Calculated properties

Crystal & Space group & Theory & ε′(633 nm) & Imaginary part of the dielectric function at 633 nm \\
\hline
AgBr₄Cl₂Cs₂Cu & I4/mmm, no. 139 & r2SCAN+U+rVV10 & 1.6 & 2.6 \\
δ-Ti3Hg & Pm-3m & r2SCAN & -4.7 & 21 \\
Ba3Pd4Zn2In2 & P-3m1 & r2SCAN & -7.4 & 15 \\
AlSr₈ & I4/mmm, no. 139 & r2SCAN & -7.5 & 8.6 \\
C₂InZr₃ MAX phase & - & r2SCAN & 6.4 & 19 \\
Al₃Ba₂Zn₅ & P-4m2, no. 115 & r2SCAN & -3.4 & 21 \\
Ni₂PdSc₂ & P4/mbm, no. 127 & r2SCAN & -7.6 & 22 \\
Zr2Ge & I4/mmm & r2SCAN & -0.01 & 22 \\